Calculated properties

Calculations on KLiO in P6₃/mmc, no. 194 with r²SCAN, harmonic, at constant volume yield a harmonic heat capacity at 298 K by r2SCAN of 62.7 J/(mol K).

Calculations on TiZnAl2 in P4/mmm with r²SCAN, harmonic, at constant volume yield a harmonic heat capacity at 298 K by r2SCAN of 88.8 J/(mol K).

Calculations on Re₃SnAs₆ in R3̄m, no. 166 (element: Sn) with r²SCAN+rVV10, harmonic, at constant volume yield a harmonic heat capacity at 298 K by r2SCAN of 232 J/(mol K).

With r²SCAN, harmonic, at constant volume, we obtain for ZrZnGa₂ in P4/mmm, no. 123 a harmonic heat capacity at 298 K by r2SCAN of 94.8 J/(mol K).

With r²SCAN, harmonic, at constant volume, we obtain for Lu₃AlO₆ in R3̄, no. 148 a harmonic heat capacity at 298 K by r2SCAN of 192 J/(mol K).

Calculations on RbRh₂P₂ in I4/mmm, no. 139 (element: Rh) with r²SCAN, harmonic, at constant volume yield a harmonic heat capacity at 298 K by r2SCAN of 112.5 J/(mol K).

Calculations on GeIr₂Se₃ in P2₁, no. 4 (element: Ge) with r²SCAN+rVV10, harmonic, at constant volume yield a harmonic heat capacity at 298 K by r2SCAN of 138.6 J/(mol K).

Calculations on Li₃LaAs₂ in P3̄m1, no. 164 with r²SCAN, harmonic, at constant volume yield a harmonic heat capacity at 298 K by r2SCAN of 133.8 J/(mol K).

With r²SCAN+rVV10, harmonic, at constant volume, we obtain for Tl₂HgO₂ in C2/m, no. 12 a harmonic heat capacity at 298 K by r2SCAN of 112.0 J/(mol K).

Calculations on CsMgBr₃ (cesium magnesium bromide) in P6₃/mmc, no. 194 with r²SCAN, harmonic, at constant volume yield a harmonic heat capacity at 298 K by r2SCAN of 120.5 J/(mol K).

With r²SCAN+rVV10, harmonic, at constant volume, we obtain for LuSc₂O₃Cl₃ in Pmmn, no. 59 a harmonic heat capacity at 298 K by r2SCAN of 187.2 J/(mol K).

Calculations on B2 YRh in Pm-3m (at: M) with r²SCAN, harmonic, at constant volume yield a harmonic heat capacity at 298 K by r2SCAN of 48.2 J/(mol K).

Calculations on delafossite CuAlO2 in R-3m with r²SCAN, harmonic, at constant volume yield a harmonic heat capacity at 298 K by r2SCAN of 70.0 J/(mol K).

Calculations on Sr₄As₂O in I4/mmm, no. 139 with r²SCAN, harmonic, at constant volume yield a harmonic heat capacity at 298 K by r2SCAN of 165.9 J/(mol K).

With r²SCAN, harmonic, at constant volume, we obtain for K₂TaSbO₆ in Imma, no. 74 (element: Sb) a harmonic heat capacity at 298 K by r2SCAN of 195 J/(mol K).

With r²SCAN, harmonic, at constant volume, we obtain for Na2Li3AuS3 in C2/m (element: Au) a harmonic heat capacity at 298 K by r2SCAN of 201.6 J/(mol K).

Calculations on CsCuWSe₄ in I4̄, no. 82 (element: Cs) with r²SCAN+rVV10, harmonic, at constant volume yield a harmonic heat capacity at 298 K by r2SCAN of 165.9 J/(mol K).

With r²SCAN, harmonic, at constant volume, we obtain for cubic perovskite CaNiH₃ a harmonic heat capacity at 298 K by r2SCAN of 63.5 J/(mol K).

With r²SCAN+rVV10, harmonic, at constant volume, we obtain for BaAuSb in P6₃/mmc, no. 194 a harmonic heat capacity at 298 K by r2SCAN of 73.5 J/(mol K).

With r²SCAN+rVV10, harmonic, at constant volume, we obtain for Ba4Ti3SnO12 in Cm a harmonic heat capacity at 298 K by r2SCAN of 404 J/(mol K).

Calculations on CaNiN (calcium nickel nitride) in P4₂/mmc, no. 131 (at: X) with r²SCAN, harmonic, at constant volume yield a harmonic heat capacity at 298 K by r2SCAN of 60.0 J/(mol K).

With r²SCAN, harmonic, at constant volume, we obtain for MgRhH in P4/mmm, no. 123 a harmonic heat capacity at 298 K by r2SCAN of 56.7 J/(mol K).

With r²SCAN, harmonic, at constant volume, we obtain for Sr2AlSbO6 in I4/m (element: Sb) a harmonic heat capacity at 298 K by r2SCAN of 193 J/(mol K).

With r²SCAN+rVV10, harmonic, at constant volume, we obtain for RbK(IO3)2 in R3 a harmonic heat capacity at 298 K by r2SCAN of 203 J/(mol K).

With r²SCAN, harmonic, at constant volume, we obtain for NbO(PO₄) (niobium oxyphosphate) in Imm2, no. 44 a harmonic heat capacity at 298 K by r2SCAN of 114.1 J/(mol K).

With r²SCAN, harmonic, at constant volume, we obtain for LiB2O3F in R3 (element: F) a harmonic heat capacity at 298 K by r2SCAN of 95.2 J/(mol K).

Calculations on TiCuSn in P63mc (element: Sn) with r²SCAN, harmonic, at constant volume yield a harmonic heat capacity at 298 K by r2SCAN of 70.8 J/(mol K).

Calculations on LaBi₂O₃ in P3̄m1, no. 164 with r²SCAN+rVV10, harmonic, at constant volume yield a harmonic heat capacity at 298 K by r2SCAN of 132.0 J/(mol K).

With r²SCAN, harmonic, at constant volume, we obtain for LiCa₂Pd₂ in Immm, no. 71 (element: Li) a harmonic heat capacity at 298 K by r2SCAN of 117.0 J/(mol K).

With r²SCAN, harmonic, at constant volume, we obtain for LaErAl₄ in P6/mmm, no. 191 a harmonic heat capacity at 298 K by r2SCAN of 137.4 J/(mol K).

Calculations on CoNiBe₃ in Cmcm, no. 63 (element: Ni) with r²SCAN, harmonic, at constant volume yield a harmonic heat capacity at 298 K by r2SCAN of 91.5 J/(mol K).

Calculations on KNbS₂ in P6₃/mmc, no. 194 with r²SCAN, harmonic, at constant volume yield a harmonic heat capacity at 298 K by r2SCAN of 88.8 J/(mol K).